First-principles data

| compound | symmetry | theory | result |
|---|---|---|---|
| orthorhombic Ag2SnSSe2 | Cmc21, orthorhombic | HISS | unit cell volume (24 atoms) 639.4 Å³; volume per atom 26.64 Å³ |
| CaSbS2Br | Pnma | r2SCAN+rVV10 | unit cell volume 504.2 Å³; number of atoms in the cell 20 |